Calculations on Li2AgCl3 in Fdd2 with DFT-r2SCAN yield an EFG Vzz (Ag) of 1.57 ×10²¹ V/m² and an EFG asymmetry parameter η at the Ag site of 0.15.
With DFT-HSE06, we obtain for Ti5Pb in Cmmm a computed Eg of 0.0 eV.